Simulation summary

tetragonal BaPtGe$_{3}$ (space group I4mm) / DFT (LDA) / formation energy from the elements -0.71 eV/atom
monoclinic ZrNi$_{3}$As$_{2}$ (space group C2/m) / DFT (r2SCAN) / Zr-4d N(E$_{F}$) per eV per Zr atom 0.77 / Ni-3d N(E$_{F}$) per eV per Ni atom 0.55 / As-4s N(E$_{F}$) per eV per As atom 0.022 / As-4p N(E$_{F}$) per eV per As atom 0.19
monoclinic lanthanum tantalate (space group P2$_{1}$/c) / DFT (r2SCAN) / shear modulus G 59.9 GPa / elastic modulus 157 GPa / Poisson ratio 0.31 / ρ$_{calc}$ 7.78 g/cm³ / B 135 GPa / elastic anisotropy (universal index) 1.3
tetragonal KBa$_{4}$Bi$_{3}$O (space group I4/mcm), neutral missing O atom (VO), 36 atoms/cell / r2SCAN+rVV10 / total magnetization of the cell 0.000 μ_B / largest on-site spin moment 0.068 μ_B
amorphous Hf$_{0.74}$La$_{0.17}$Si$_{0.09}$O$_{1.915}$ / r2SCAN+rVV10 (remark: a learned potential made the glass) / Cahill–Pohl κ$_{min}$ at room temperature 0.88 W/m·K / Cahill–Pohl κ$_{min}$(T → ∞) 0.98 W/m·K / longitudinal sound velocity 4.81 km/s / transverse sound velocity 2.46 km/s
orthorhombic ScCoB$_{4}$ (space group Pbam) / DFT-PBEsol / a-axis resistivity at room temperature 31 μΩ-cm / ρ$_{b}$(300 K) 37 μΩ-cm / c-axis resistivity at room temperature 35 μΩ-cm
orthorhombic Ba$_{3}$ScBi$_{3}$ (space group Cmce), substitutional Ge impurity at the Bi site (GeBi) / r2SCAN+rVV10, against HSE06's band edges / acceptor level above the VBM 0.26 eV / deepest defect transition level, from the nearer of the VBM and CBM 0.26 eV
tetragonal La$_{2}$SnSb$_{4}$ (space group P$\bar{4}$m2) / r2SCAN+rVV10 / formation energy from the elements -0.83 eV/atom